Simulation summary

Zn$_8$IrCu$_3$ (Pm-3m)
functional: PET-OMat-S (machine-learned potential)
volume of the unit cell (Z = 1): 199.5 Å³